First-principles data

NaOH in Cmc2_1, No. 36
functional: GGA-PBE
conventional cell volume (Z = 4): 125.6 Å³